DFT results

monoclinic InGeS3 (space group C2/m, #12) was studied in PBEsol+D3(BJ) (remark: doubtful), where its directionally averaged hole effective mass (harmonic mean) equals 0.786 m0.
LuF3 (space group P63/mmc) was studied in SCAN (remark: doubtful), where its directionally averaged hole effective mass (harmonic mean) equals 2.249 m0.